| Formula | Symmetry | System | Method | Remark | Result |
|---|---|---|---|---|---|
| CuPt7 | Fm-3m | - | DFT (LDA) | - | mean density of states in a window of roughly ±0.2 eV centred on E_F 1.216 states/eV per atom |
| 6H-perovskite Ba3Ir2O9Zr | - | at 300 K | DFT (r2SCAN) | - | frequency at which the normalised accumulated lattice thermal conductivity for 100 nm crystallites reaches 50% 65 cm-1; frequency at which the normalised accumulated lattice thermal conductivity for 100 nm crystallites reaches 90% 268 cm-1 |
| Ni6O7 | P-1 | - | r²SCAN+U | - | hole effective mass m_h* at 5° to the [1−10] axis 2.4 m0; hole effective mass m_h* at 4° to the [110] axis 5.7 m0 |
| Mg3AgZn | Cmcm | - | DFT (r2SCAN) | - | mean atoms-in-molecules (AIM) basin volume for Mg 9.6 Å³; mean atoms-in-molecules (AIM) basin volume for Ag 34.8 Å³; mean atoms-in-molecules (AIM) basin volume for Zn 29.8 Å³ |
| hexagonal Ga2S3 | - | P-for-S substitution, site 6a at 0.0 0.35 0.87, in the growth that favours it most | r²SCAN with HSE06 band edges | - | formation energy ΔE_f with the Fermi level at the center of the bandgap 0.72 eV |
| Ba2GaGe4Ir4 | Cmcm | - | DFT (r2SCAN) | - | calculated bandgap energy 0.00 eV |
| A15 Mo3Pt | Pm-3n | Au-for-Pt substitution, 1 in 8 | vdW-DF-cx | doubtful: it includes the strain energy of another functional's geometry | ΔE_sub 1.02 eV |
| ordered AgTa0.5Nb0.5O3 | R3 | - | r²SCAN, on the structure from HSE06 | - | electronic contribution to the dielectric constant (r2SCAN) 5.88 |
| Ba2GeZn | R3m | - | optB86b-vdW | - | calculated bandgap energy 0.00 eV |
| AgCl6Ru | R-3 | - | DFT (r2SCAN) | - | electron DOS effective mass 1.8 m0; conduction-band effective DOS at 300 K 6.1e+19 per cm³; CB1–CB2 separation within the CBM spin channel 0.11 eV; m_h* 4.7 m0; hole density-of-states effective mass 9.3 m0; effective density of states at the valence band edge at 300 K 7.2e+20 per cm³ |
| As2Ga2O7Sr | R32 | - | DFT (r2SCAN) | - | ΔH_f -2.01 eV atom⁻¹ |
| BV2 | I4/mcm | - | DFT (r2SCAN) | - | calculated density 6.00 g/cm³; signed distance to the hull of all other phases (positive above) 55 meV per atom; cohesive energy per atom 5.79 eV atom⁻¹; density of states at the Fermi energy 0.58 per eV per atom |
| half-Heusler GeIrTa | - | - | hybrid DFT (HSE06) | - | average volume per atom 17.7 Å3/atom |
| MgRu2Sn | P4/mmm | - | DFT (r2SCAN) | - | Fermi-level DOS including spin-orbit effects 0.96 per eV per atom |
| Y2ZnZr | P4mm | on the lattice of Sc2ZrZn | DFT (LDA) | - | mean density of states in a window of roughly ±0.2 eV centred on E_F 0.954 states/eV per atom; mean Fermi velocity ⟨v_F⟩ 2.979 10⁵ m/s |
| AlVO4 | I-4 | (112) surface, ending in half a plane of O over 2 O and AlV, from the bulk band edges | DFT (r2SCAN) | - | surface IP 8.89 eV |
| Ag2F6MgSr | P2_1/c | - | r²SCAN shifted to the HSE06 gap | - | long-wavelength limit of the optical refractive index n_∞ 1.56; ion-clamped dielectric constant 2.44; n at 589 nm 1.57; zero-frequency electronic birefringence Δn(0) 0.006; refractive-index anisotropy at 589 nm 0.006; Abbe coefficient 62 |
| SrPtWO6 | P312 | - | DFT (PBEsol) | - | frequency of the lowest Γ-point optical mode (negative values denote imaginary frequencies) 95.69 cm-1; direction-averaged optical dielectric constant 5.232; isotropically averaged refractive index n(λ → ∞) 2.287; extraordinary minus ordinary refractive index -0.615 |
| La2Pd4ZnP3 | P-4m2 | - | DFT (r2SCAN) | - | calculated bandgap energy 0.00 eV |
| Ca2Ga6Pd | P-3m1 | - | DFT (r2SCAN) | - | hyperbolic bandwidth 0.00 eV; average interband dielectric loss factor ε″ over the 800–2500 nm band 55 |
| Cl6FeRb2Tl | R-3m | - | r²SCAN+U+rVV10 | - | m_e* in the ab plane 19 m0 |
| cubic Ca3SnO(110)/fluorite calcium fluoride (110) interface | - | - | r²SCAN+rVV10 with HSE06 band edges | - | valence band step from CaF2 to Ca3SnO 8.40 eV; conduction band step from CaF2 to Ca3SnO -0.85 eV |
| monoclinic GeAs | C2/m | - | r²SCAN+rVV10 | - | hole density-of-states effective mass 1.1 m0; effective density of states at the valence band edge at 300 K 2.8e+19 per cm³; energy separation between the two highest valence bands 0.32 eV |
| AlAu2SrZn | I-4m2 | - | DFT (r2SCAN) | - | absorption cross section per unit volume of a small sphere in water from 400 to 700 nm 21 μm²/μm³; absorption cross section per unit volume of a small sphere in water from 700 to 1350 nm 4.2 μm²/μm³ |
| CrBr2F2 | Cmmm | - | r²SCAN+U+rVV10 | - | average volume per atom 19.5 Å3/atom |
| GeIn2S4 | C2/m | - | DFT (r2SCAN) | - | dE_g/dP -37.1 meV/GPa; calculated band-gap deformation potential dE_g/d ln V 2.12 eV; calculated hydrostatic deformation potential of the lowest direct gap (dE/d ln V) 4.34 eV; bulk modulus (K) 57.1 GPa |
| FeN2Ti4 | Cmcm | - | DFT (r2SCAN) | - | stiffness coefficient c11 454 GPa; stiffness coefficient c12 135 GPa; stiffness coefficient c13 108 GPa; stiffness coefficient c22 402 GPa; stiffness coefficient c23 142 GPa; stiffness coefficient c33 397 GPa |
| Ba3Cr2S6 | R-3c | (11-20)-oriented surface | DFT (r2SCAN) | - | surface IP 3.35 eV |
| Au7Mn | I4/mmm | - | DFT (r2SCAN) | - | bulk elastic modulus 147 GPa |
| CuScSnTe3 | Pnma | - | r²SCAN+rVV10 | - | Sn 5p orbital occupancy per atom 1.8; Te 5s orbital occupancy per atom 1.8; occupied Te 5s band center relative to the valence band maximum -11.46 eV; Te 5p orbital occupancy per atom 4.6; occupied Te 5p band center relative to the valence band maximum -2.93 eV |
| AgBaPrSSe2 | Cmcm | - | r²SCAN+rVV10 | - | electron DOS effective mass 0.65 m0; conduction-band effective DOS at 300 K 1.3e+19 per cm³; energy separation to the next conduction band 0.34 eV; m_h* 0.75 m0; hole density-of-states effective mass 0.84 m0; effective density of states at the valence band edge at 300 K 1.9e+19 per cm³ |
| C20H40CuN6O8 | P-1 | - | r²SCAN+rVV10 shifted to the HSE06 gap | - | direct absorption edge (α = 1 μm⁻¹) 6.19 eV; calculated offset of the absorption onset above the band gap 2.15 eV; direct absorption edge (α = 10 μm⁻¹) 6.53 eV; direct-transition absorption coefficient α(589 nm) 0.00 per μm; maximum theoretical PV efficiency for a 0.5-micrometer-thick absorber (direct absorption only) 0.0 % |